PBEsol gives CuRh2Si (Fm-3m) a cell volume (16 atoms) of 197.5 Å³.
r2SCAN gives Sn4SiCGe4 (P1) a unit cell volume of 239.1 Å³ and a number of atoms in the cell of 10.
r2SCAN gives GaZnCu2Si2P3S3 (P31) a volume of the unit cell of 662.8 Å³ and a number of formula units Z of 3.
PBE gives L12 PdAu3 (Pm-3m) a unit cell volume (4 atoms) of 68.87 Å³.
r2SCAN predicts that Pd10Ni5B2 (I4/m) has a volume of the unit cell of 444.4 Å³ and a number of atoms in the cell of 34.
rVV10 predicts that Al (Fm-3m) has a cell volume of 65.45 Å³ and a number of atoms in the cell of 4.
r2SCAN predicts that La2IrCu (P21/m) has a cell volume V of 195.7 Å³, a number of formula units Z of 2 and a volume per atom of 24.46 Å³.
rVV10 predicts that cubic CsSnCl3 (Pm-3m) has a cell volume V of 173.4 Å³, a number of atoms in the cell of 5 and a volume per atom of 34.67 Å³.
r²SCAN+rVV10 predicts that SnTl4S3 (P4/ncc) has a unit-cell volume (32 atoms) of 868.8 Å³.
PET-OMat-S (machine-learned potential) gives MnOsO4 (Cmmm) (remark: doubtful: it relaxed to a cell whose proportions differ from the given one's by over 8%) a unit cell volume (Z = 2) of 138.1 Å³.
r2SCAN predicts that LaBaKI6 (Fdd2) has a unit cell volume (72 atoms) of 3948 Å³.
r2SCAN predicts that 3C-GaP has a unit cell volume of 162.0 Å³ and a number of atoms in the cell of 8.
PET-MAD-S 1.6 (machine-learned potential) gives ordered AlP0.5Sb0.5 (R3m) a cell volume (hexagonal axes) of 297.7 Å³ and a number of atoms in the cell of 12.
r2SCAN gives CaAg2SnSe4 (I-4) a unit cell volume of 473.3 Å³ and a number of atoms in the cell of 16.
PET-MAD-S 1.6 (machine-learned potential) gives CuAu (C2/m) a unit cell volume of 58.46 Å³, a number of atoms in the cell of 4 and a volume per atom of 14.62 Å³.
r2SCAN gives Mn4RbO8 (C2/m) a conventional cell volume (Z = 2) of 281.6 Å³.
MACE-MPA-0 (machine-learned potential) predicts that L12 TiNi3 (Pm-3m) has a unit cell volume (4 atoms) of 47.03 Å³.
r2SCAN predicts that AlTa3N (Cmcm) has a volume of the conventional unit cell of 288.4 Å³ and a number of atoms in the cell of 20.
r²SCAN+rVV10 predicts that TlLiO2 (P-3m1) has a unit cell volume of 97.28 Å³ and a number of atoms in the cell of 8.
revPBE+D3 gives AlB2-type TbB2 a volume of the unit cell (3 atoms) of 35.67 Å³.
r2SCAN gives YLuV2O8 (I-4) a volume of the conventional unit cell of 277.3 Å³, a number of formula units Z of 2 and a volume per atom of 11.55 Å³.
EAM (force field) gives AlCo2 (P-3m1) a cell volume (6 atoms) of 74.20 Å³.
MACE-MPA-0 (machine-learned potential) gives GeWO5 (Pm) a volume of the unit cell of 167.8 Å³, a number of atoms in the cell of 14 and a volume per atom of 11.99 Å³.
PET-OMAD-S (machine-learned potential) predicts that TaLi3O4 (I-43m) has a cell volume V (Z = 8) of 591.7 Å³.